Calculated properties

At the DFT-r2SCAN level, trigonal KTlBaF6 (P-31c, no. 163) shows an electron effective mass mn* (density of states) of 0.92 m_e, a 300 K effective density of conduction-band states NC of 2.2e+19 per cm³, a CB1–CB2 separation of 0.44 eV, an effective mass of holes of 4.8 m_e, a density-of-states mass md* for holes of 12 m_e and a valence-band effective DOS at 300 K of 1e+21 per cm³.

At the DFT-r2SCAN level, Ag5GeO4 (P21/c) shows an electron effective mass mn* (density of states) of 1.3 m_e, a 300 K effective density of conduction-band states NC of 3.6e+19 per cm³, a CB1–CB2 separation of 0.00 eV, an effective mass of holes of 2.4 m_e, a density-of-states mass md* for holes of 3.0 m_e and a valence-band effective DOS at 300 K of 1.3e+20 per cm³.

At the DFT-r2SCAN level, monoclinic ScMoO4Br (C2/m, no. 12) shows an electron effective mass mn* (density of states) of 1.7 m_e, a 300 K effective density of conduction-band states NC of 5.6e+19 per cm³, a CB1–CB2 separation of 0.13 eV, an effective mass of holes of 4.7 m_e, a density-of-states mass md* for holes of 6.3 m_e and a valence-band effective DOS at 300 K of 4e+20 per cm³.

According to DFT-r2SCAN, K3Sc(BO3)2 (P-3m1) has an electron effective mass mn* (density of states) of 0.69 m_e, a 300 K effective density of conduction-band states NC of 1.4e+19 per cm³, a CB1–CB2 separation of 1.07 eV, an effective mass of holes of 1.8 m_e, a density-of-states mass md* for holes of 3.5 m_e and a valence-band effective DOS at 300 K of 1.6e+20 per cm³.

At the r2SCAN+U+rVV10 level, Rb3Cd2MnCl9 (P-3m1) shows an electron effective mass mn* (density of states) of 0.32 m_e, a 300 K effective density of conduction-band states NC of 4.5e+18 per cm³, a ΔE to next CB (same spin) of 1.44 eV, an effective mass of holes of 0.80 m_e, a density-of-states mass md* for holes of 1.7 m_e and a valence-band effective DOS at 300 K of 5.4e+19 per cm³.

At the DFT-r2SCAN level, Ag3CuS2 (I41/amd) shows an electron effective mass mn* (density of states) of 0.35 m_e, a 300 K effective density of conduction-band states NC of 5.3e+18 per cm³, a CB1–CB2 separation of 0.55 eV, an effective mass of holes of 0.70 m_e, a density-of-states mass md* for holes of 1.1 m_e and a valence-band effective DOS at 300 K of 2.8e+19 per cm³.

According to DFT-r2SCAN, orthorhombic TlBa2LaO5 (Cmc21, no. 36) has an electron effective mass mn* (density of states) of 0.42 m_e, a 300 K effective density of conduction-band states NC of 6.9e+18 per cm³, a CB1–CB2 separation of 0.81 eV, an effective mass of holes of 3.6 m_e, a density-of-states mass md* for holes of 9.4 m_e and a valence-band effective DOS at 300 K of 7.3e+20 per cm³.

At the DFT-r2SCAN level, Ag5PdF8 (I-4) shows an electron effective mass mn* (density of states) of 15 m_e, a 300 K effective density of conduction-band states NC of 1.5e+21 per cm³, a ΔE to next CB (same spin) of 1.11 eV, an energy separation to the opposite-spin conduction band minimum of 1.03 eV, an effective mass of holes of 6.9 m_e and a density-of-states mass md* for holes of 5.6 m_e.

At the r2SCAN+rVV10 level, rhombohedral SrMg3Br8 (R-3m, no. 166) shows an electron effective mass mn* (density of states) of 0.33 m_e, a 300 K effective density of conduction-band states NC of 4.7e+18 per cm³, a CB1–CB2 separation of 0.62 eV, an effective mass of holes of 1.5 m_e, a density-of-states mass md* for holes of 2.2 m_e and a valence-band effective DOS at 300 K of 8.3e+19 per cm³.

At the DFT-r2SCAN level, α-Y2NCl3 shows an electron effective mass mn* (density of states) of 1.3 m_e, a 300 K effective density of conduction-band states NC of 3.9e+19 per cm³, a CB1–CB2 separation of 0.13 eV, an effective mass of holes of 3.0 m_e, a density-of-states mass md* for holes of 6.7 m_e and a valence-band effective DOS at 300 K of 4.4e+20 per cm³.

According to DFT-r2SCAN, rhombohedral ZnIn2TiO6 (R3, no. 146) has an electron effective mass mn* (density of states) of 0.41 m_e, a 300 K effective density of conduction-band states NC of 6.6e+18 per cm³, a CB1–CB2 separation of 0.60 eV, an effective mass of holes of 1.9 m_e, a density-of-states mass md* for holes of 3.3 m_e and a valence-band effective DOS at 300 K of 1.5e+20 per cm³.

At the r2SCAN+U level, MgNiSiO4 olivine shows an electron effective mass mn* (density of states) of 12 m_e, a 300 K effective density of conduction-band states NC of 1.1e+21 per cm³, a ΔE to next CB (same spin) of 0.00 eV, an effective mass of holes of 8.8 m_e, a density-of-states mass md* for holes of 13 m_e and a valence-band effective DOS at 300 K of 1.2e+21 per cm³.

At the DFT-r2SCAN level, Rb3RuH7 (Fmm2) shows an electron effective mass mn* (density of states) of 1.1 m_e, a 300 K effective density of conduction-band states NC of 3e+19 per cm³, a CB1–CB2 separation of 0.13 eV, an effective mass of holes of 38 m_e, a density-of-states mass md* for holes of 40 m_e and a valence-band effective DOS at 300 K of 6.4e+21 per cm³.

At the DFT-r2SCAN level, rhombohedral RbSmO2 (R-3m, no. 166) shows an electron effective mass mn* (density of states) of 1.3 m_e, a 300 K effective density of conduction-band states NC of 3.9e+19 per cm³, a CB1–CB2 separation of 2.35 eV, an effective mass of holes of 2.4 m_e, a density-of-states mass md* for holes of 7.6 m_e and a valence-band effective DOS at 300 K of 5.3e+20 per cm³.

According to r2SCAN+rVV10, Tl3NpSb3Se8 (R-3m) has an electron effective mass mn* (density of states) of 0.18 m_e, a 300 K effective density of conduction-band states NC of 1.9e+18 per cm³, a ΔE to next CB (same spin) of 0.18 eV, an effective mass of holes of 0.28 m_e, a density-of-states mass md* for holes of 0.25 m_e and a valence-band effective DOS at 300 K of 3.1e+18 per cm³.

At the DFT-r2SCAN level, Ca2AsN3 (Cmce) shows an electron effective mass mn* (density of states) of 0.88 m_e, a 300 K effective density of conduction-band states NC of 2.1e+19 per cm³, a CB1–CB2 separation of 0.06 eV, an effective mass of holes of 0.93 m_e, a density-of-states mass md* for holes of 2.4 m_e and a valence-band effective DOS at 300 K of 9.4e+19 per cm³.

According to DFT-r2SCAN, RbBi3O4Cl2 (Amm2) has an electron effective mass mn* (density of states) of 1.1 m_e, a 300 K effective density of conduction-band states NC of 2.9e+19 per cm³, a CB1–CB2 separation of 1.01 eV, an effective mass of holes of 3.5 m_e, a density-of-states mass md* for holes of 9.7 m_e and a valence-band effective DOS at 300 K of 7.6e+20 per cm³.

According to r2SCAN+rVV10, monoclinic NaPb2CeS4 (P2/m, no. 10) has an electron effective mass mn* (density of states) of 4.4 m_e, a 300 K effective density of conduction-band states NC of 2.3e+20 per cm³, a ΔE to next CB (same spin) of 0.01 eV, a density-of-states mass md* for holes of 17 m_e, a valence-band effective DOS at 300 K of 1.8e+21 per cm³ and a VB1–VB2 splitting in the spin channel of the VBM of 0.00 eV.

According to r2SCAN+rVV10, orthorhombic Ca2ZnBiSb (Cmc21, no. 36) has an electron effective mass mn* (density of states) of 0.48 m_e, a 300 K effective density of conduction-band states NC of 8.5e+18 per cm³, a CB1–CB2 separation of 1.04 eV, an effective mass of holes of 0.26 m_e, a density-of-states mass md* for holes of 0.48 m_e and a valence-band effective DOS at 300 K of 8.4e+18 per cm³.

According to DFT-r2SCAN, indium β-alumina (InAl11O17) has an electron effective mass mn* (density of states) of 4.1 m_e, a 300 K effective density of conduction-band states NC of 2.1e+20 per cm³, a CB1–CB2 separation of 0.00 eV, an effective mass of holes of 4.6 m_e, a density-of-states mass md* for holes of 8.1 m_e and a valence-band effective DOS at 300 K of 5.8e+20 per cm³.

At the DFT-r2SCAN level, tetragonal NaLi2Cl3 (I4/mmm, no. 139) shows an electron effective mass mn* (density of states) of 0.45 m_e, a 300 K effective density of conduction-band states NC of 7.6e+18 per cm³, a CB1–CB2 separation of 2.11 eV, an effective mass of holes of 2.4 m_e, a density-of-states mass md* for holes of 5.8 m_e and a valence-band effective DOS at 300 K of 3.5e+20 per cm³.

At the DFT-r2SCAN level, rhombohedral Na7PaO6 (R3, no. 146) shows an electron effective mass mn* (density of states) of 0.63 m_e, a 300 K effective density of conduction-band states NC of 1.3e+19 per cm³, a CB1–CB2 separation of 0.47 eV, an effective mass of holes of 4.6 m_e, a density-of-states mass md* for holes of 12 m_e and a valence-band effective DOS at 300 K of 1e+21 per cm³.

According to r2SCAN+U, monoclinic Sr5Fe4MoO15 (C2/m, no. 12) has an electron effective mass mn* (density of states) of 0.95 m_e, a 300 K effective density of conduction-band states NC of 2.3e+19 per cm³, a ΔE to next CB (same spin) of 0.64 eV, an energy separation to the opposite-spin conduction band minimum of 1.24 eV, an effective mass of holes of 0.91 m_e and a density-of-states mass md* for holes of 2.0 m_e.

At the r2SCAN+rVV10 level, monoclinic Cs5I3Br2 (C2/m, no. 12) shows an electron effective mass mn* (density of states) of 0.37 m_e, a 300 K effective density of conduction-band states NC of 5.6e+18 per cm³, a CB1–CB2 separation of 0.76 eV, an effective mass of holes of 4.2 m_e, a density-of-states mass md* for holes of 5.7 m_e and a valence-band effective DOS at 300 K of 3.4e+20 per cm³.